1. KMgSb (space group P4/nmm, #129): HSE06 + spin-orbit coupling undoped electrical conductivity over relaxation time at 900 K 0.00020 ×10¹⁸ per Ω m s
2. ScCrMn (space group I212121, #24): r2SCAN net spin moment 0.00 μB/atom
3. K2CeAu2Se4 (space group C2/m, #12): HSE06 calculated energy gap 0.91 eV
4. SrCa2In2N4 (space group P21): r2SCAN theoretical density 4.87 g/cm^3, E_coh per atom 3.99 eV per atom
5. Cu3NiCr8S16 (space group R3m, #160): r2SCAN Cu 3d orbital occupancy per atom 9.6, E_F-referenced center of mass of the occupied Cu 3d partial DOS -2.23 eV, Ni 3d orbital occupancy per atom 8.5, E_F-referenced center of mass of the occupied Ni 3d partial DOS -2.44 eV, Cr 3d orbital occupancy per atom 4.7, E_F-referenced center of mass of the occupied Cr 3d partial DOS -2.28 eV
6. Sc6Fe2Bi (space group Immm): r2SCAN volume per atom 21.4 Å³/atom
7. Zr3P (space group Pnma, #62), (021) surface: r2SCAN work function φ 3.49 eV
8. Ca3BrCl5 (space group Cmmm, #65): r2SCAN+rVV10 average Ca Bader charge 1.61 e, average Br Bader charge -0.78 e, average Cl Bader charge -0.81 e
9. FeGeO3 clinopyroxene (space group C2/c, #15): r2SCAN+U EFG V_zz (Ge) -9.50 ×10²¹ V/m², (V_xx − V_yy)/V_zz at the Ge site 0.37, magnitude of C_Q(Ge) 45.0 MHz, frequency of the uppermost Ge NQR line 7.42 MHz
10. La2MgBi5 (space group Cmmm, #65): r2SCAN+rVV10 bulk resistivity times mean free path along the axis where the product is largest 22.9 ×10⁻¹⁶ Ω m²
11. ZrGa (space group Cmcm), (131) surface: r2SCAN surface energy γ 1.96 J/m2
12. YPtAl2 (space group Cmcm, #63), (100) surface, outermost layer YPtAl2, subsurface YPtAl2: r2SCAN surface relaxation Δz of the outer Al atoms (relative to the slab center, outward positive) 0.00 Å, surface relaxation Δz of the outer Pt atoms (relative to the slab center, outward positive) -0.09 Å, surface relaxation Δz of the outer Y atoms (relative to the slab center, outward positive) -0.04 Å